Task: estimate the r2SCAN meta-GGA result for Ca4SnSe4S (C2/m, monoclinic).
Answer: cell volume V 519.2 Å³, number of formula units Z 2 and volume per atom 25.96 Å³

Task: estimate the PET-OMAD-S (machine-learned potential) result for NaCuSe (P63/mmc).
Answer: cell volume V (6 atoms) 118.6 Å³ and volume per atom 19.77 Å³